{"formula": "In2SnTe", "sg": "No. 122", "xc": "HSE06", "calculated energy band gap [eV]": 0.34}
{"formula": "SrCaGa4O8", "sg": "No. 44", "case": "n-type conduction", "xc": "r²SCAN + spin-orbit coupling", "thermoelectric power at room temperature and a carrier density of 1e+18 cm⁻³ [uV/K]": -364, "thermoelectric power at room temperature and a carrier density of 1e+19 cm⁻³ [uV/K]": -178, "thermoelectric power at room temperature and a carrier density of 1e+20 cm⁻³ [uV/K]": -52}
{"formula": "delafossite AgAlO2", "sg": "No. 166", "case": "uniaxial [11-20] strain of +0.75%", "xc": "HSE06+BSE", "binding energy E_bind of the lowest momentum-direct exciton [eV]": 0.413, "energy of the first bright exciton [eV]": 3.919, "strong-absorption onset (α = 10 μm⁻¹) [eV]": 3.695, "R(589 nm) [%]": 17.87, "real refractive index (589 nm)": 2.465}
{"formula": "monolayer MgAl2S4 stacked on monolayer MoSTe", "xc": "HSE06 with r²SCAN's spin-orbit shift", "calculated Eg(MoSTe) [eV]": 1.49, "calculated Eg(MgAl2S4) [eV]": 3.02}
{"formula": "CdZrIrNi", "sg": "No. 216", "xc": "r²SCAN-L", "electronic DOS in a window of about ±0.2 eV centered on the Fermi energy [states/eV per atom]": 0.652, "mean magnitude of the group velocity on the Fermi surface [10⁵ m/s]": 4.300}
{"formula": "Fr2NaAmCl6", "sg": "No. 225", "xc": "r²SCAN+rVV10", "VB effective density of states at room temperature [cm^-3]": 1.1e+21, "E(VB) − E(VB−1) in the spin channel of the valence-band maximum [eV]": 0.00, "absolute VBM↑–VBM↓ separation [eV]": 1.64}
{"formula": "PtAu5", "sg": "Cmmm", "xc": "EAM (force field)", "lowest q = 0 optical phonon frequency ν_opt (minus sign if imaginary) [1/cm]": 78.70}
{"formula": "TiGe2(111)/TiAl3(001), coincidence cell 3", "xc": "r²SCAN+rVV10", "separation work [J/m2]": 2.81, "minimum distance across the interface d_min [angstrom]": 2.51, "work function difference (TiGe2 minus TiAl3) [eV]": 0.0887}
{"formula": "La8Sn3Bi3", "sg": "No. 5", "xc": "r²SCAN+rVV10", "44 component of the elastic stiffness tensor in Voigt notation [GPa]": 23.0, "55 component of the elastic stiffness tensor in Voigt notation [GPa]": 34.1, "66 component of the elastic stiffness tensor in Voigt notation [GPa]": 22.8, "15 component of the elastic stiffness tensor in Voigt notation [GPa]": 0.3, "25 component of the elastic stiffness tensor in Voigt notation [GPa]": -1.4, "35 component of the elastic stiffness tensor in Voigt notation [GPa]": -0.2}
{"formula": "Cs2O", "sg": "Fm-3m", "lab value": "Cs2O (R-3m): band gap 2.0 eV", "xc": "HSE06", "calculated energy band gap [eV]": 2.82}
{"formula": "BaMg2Si2O7", "sg": "No. 15", "case": "(11-2) surface, top layer Ba (out of BaO), then Ba, O (out of BaO) and 4 O, from the bulk band edges", "xc": "HSE06", "surface ionisation energy [eV]": 6.65}
{"formula": "SnSe(100) [Pnma]/Te(10-10)", "xc": "r²SCAN+rVV10", "separation work [J/m2]": 0.35, "minimum distance across the interface d_min [angstrom]": 3.38, "interface dipole [eV]": -0.06}
{"formula": "TaMnFeIr", "sg": "No. 216", "xc": "r2SCAN", "spontaneous magnetization [T]": 1.03, "DOS spin polarization at EF [%]": 67}
{"formula": "Ag2MgGeS4", "sg": "No. 82", "xc": "HSE06", "calculated minimum vertical gap between the valence and conduction bands [eV]": 2.43, "calculated band gap including spin-orbit coupling [eV]": 2.42}
{"formula": "SnMoSe4", "sg": "No. 8", "case": "at a pressure of 4 GPa", "xc": "rev-vdW-DF2", "electronic DOS in a window of about ±0.2 eV centered on the Fermi energy [states/eV per atom]": 0.393}
{"formula": "In2TiO5", "sg": "No. 62", "case": "aluminum replacing titanium", "xc": "r²SCAN with HSE06 band edges", "remark": "further charges may be stable", "number of singly occupied orbitals in the +2 charge state": 1, "number of singly occupied orbitals in the 0 charge state": 1, "number of singly occupied orbitals in the -1 charge state": 0.00}